Ti$_5$C$_3$As$_2$ in #166 | DFT-r2SCAN | r2SCAN square-wire resistivity ρ (w = 8 nm, T = 300 K, any SOC correction included): 63.4 μΩ-cm | electron transport relaxation time τ$_{tr}$ at 300 K (Drude model, r2SCAN, incl. any SOC correction): 7.1 fs | phonon-limited resistivity at 77 K from the Ziman formula (r2SCAN, including any spin-orbit correction): 4.45 μΩ-cm | unscreened plasma frequency (r2SCAN, spin-orbit corrected where applicable): 3.70 eV | relative increase in electron-phonon resistivity with temperature at 300 K in r²SCAN (spin-orbit correction included, if any): 0.431 % per K | ratio of worst-direction to best-direction resistivity in r2SCAN, after any SOC correction: 1.02
NiSc4N3 in P4/mmm | DFT-r2SCAN | r2SCAN square-wire resistivity ρ (w = 8 nm, T = 300 K, any SOC correction included): 19.5 μΩ-cm | electron transport relaxation time τ$_{tr}$ at 300 K (Drude model, r2SCAN, incl. any SOC correction): 29.9 fs | phonon-limited resistivity at 77 K from the Ziman formula (r2SCAN, including any spin-orbit correction): 1.39 μΩ-cm | unscreened plasma frequency (r2SCAN, spin-orbit corrected where applicable): 3.06 eV | relative increase in electron-phonon resistivity with temperature at 300 K in r²SCAN (spin-orbit correction included, if any): 0.447 % per K | maximum-to-minimum directional resistivity ratio: 95.41